DFT results

Task: estimate the r2SCAN+rVV10 result for Na2PbUSe4 (P2/m, No. 10).
Answer: n-type DOS effective mass 8.0 m0, 300 K effective density of conduction-band states N_C 5.7e+20 cm⁻³, CB1–CB2 separation within the CBM spin channel 0.12 eV, effective mass (holes) 2.1 m0, hole density-of-states effective mass 5.1 m0 and N_v at 300 K 2.9e+20 cm⁻³

Task: estimate the DFT (r2SCAN) result for Rb2K2PuO6 (C2/m, No. 12).
Answer: n-type DOS effective mass 48 m0, 300 K effective density of conduction-band states N_C 8.2e+21 cm⁻³, energy distance from the lowest conduction band to the next 1.09 eV, effective mass (holes) 8.3 m0, hole density-of-states effective mass 13 m0 and N_v at 300 K 1.2e+21 cm⁻³